First-principles data

rhombohedral potassium lanthanum sulfide (#166) by LDA => unit cell volume (hexagonal axes, Z = 3) 324.7 Å³
tetragonal Y₂Rh₅P₂ (#123) by r²SCAN => conventional cell volume (Z = 1) 144.3 Å³
tetragonal Y₂MgZn (#123) by r²SCAN => cell volume V 99.80 Å³, number of atoms in the cell 4
tetragonal Sr₂ZrPtO₆ (#87) by N12 => unit-cell volume (20 atoms) 256.4 Å³
rhombohedral In₂PbI₆ (#146) by GGA-PBEsol => cell volume (hexagonal axes) 1085 Å³, number of formula units Z 3, volume per atom 40.17 Å³
hexagonal CsLuAu₂Sb₂ (#194) by r²SCAN => conventional cell volume 360.7 Å³, number of formula units Z 2
orthorhombic MnFeB₃ (#63) by r²SCAN => cell volume 157.6 Å³, number of atoms in the cell 20
rhombohedral BaSrCuGa (#160) by HSEsol => conventional cell volume (hexagonal axes) 428.1 Å³, number of atoms in the cell 12, volume per atom 35.68 Å³